Simulation summary

BaMg2 (Fd-3m) was studied in r2SCAN+rVV10, where its magnetic moment per atom equals 0.00 μB per atom.
TaCl (P63/m) was studied in r2SCAN+rVV10, where its magnetic moment per atom equals 0.00 μB per atom.
MnAsO4 (I41md) was studied in r2SCAN+rVV10, where its magnetic moment per atom equals 0.66 μB per atom.
Within r2SCAN+rVV10, SrY2Se4 (P2/m) is found to have a magnetic moment per atom of 0.00 μB per atom.